* BN [F4̄3m, No. 216], +2.4% (110) biaxial strain, out-of-plane dimension fixed: DFT-r2SCAN calculated band gap 4.8 eV [lab value: unstrained BN (cubic, F-43m): band gap = 6.4 eV]
* PbZrS3 [Pm-3m]: AFQMC bulk modulus 86 GPa
* Pd₂Ca₂Ge₃ [Cmcm, No. 63]: DFT-r2SCAN resistivity times mean free path along worst axis 49.5 ×10⁻¹⁶ Ω m²
* PuNa₂Cs₂S₄ [C2/m, No. 12]: r2SCAN+rVV10 electron density of states mass 12 m_e, effective density of conduction states at 300 K 1.1e+21 per cm³, distance to the next conduction band of its spin 0.09 eV, hole mass 8.3 m_e, hole density of states mass 9.7 m_e, effective density of valence states at 300 K 7.6e+20 per cm³
* Li4DyTm3S8 [R-3m]: DFT-r2SCAN nearest neighbours (Tm–S) 2.69 Å, nearest neighbours (Li–S) 2.70 Å, nearest neighbours (Dy–S) 2.72 Å
* Zn₃Sc₂Ge [Pmm2, No. 25]: DFT-r2SCAN volume 17 Å³/atom
* Cu2SiTe3 [Cm], Cm order: DFT-PBEsol density of states within about 0.4 eV of the Fermi level 0.340 states/eV per atom, energy relative to the Cc order 62.05 meV/atom
* ringwoodite (Mg₂SiO₄), +2% biaxial strain parallel to (110): DFT-r2SCAN energy relative to the unstrained cell 9.348 meV/atom, mean in-plane stress, positive in tension 7.783 GPa
* amorphous P8Se92: r2SCAN+rVV10 (remark: a learned potential made the glass) electronic dielectric constant 7.19, static dielectric constant 9.51
* ZrH₂P₂O₆ [P3̄, No. 147]: r2SCAN+rVV10 energy above hull 0.0 meV/atom, cohesive energy 5.50 eV/atom, density 3.08 g/cm³
* layered LiCrO2 [R-3m]: r2SCAN+U bulk modulus 139 GPa [lab value: bulk modulus = 161 GPa]
* C₁₀H₁₄O₃S₂ [P2₁, No. 4]: r2SCAN+rVV10 electrons per atom (filled shells, C 2p) 2.9, band centre from the valence band top (filled shells, C 2p) -5.30 eV, electrons per atom (filled shells, H 1s) 0.6, band centre from the valence band top (filled shells, H 1s) -5.83 eV, electrons per atom (filled shells, O 2p) 4.8, band centre from the valence band top (filled shells, O 2p) -3.66 eV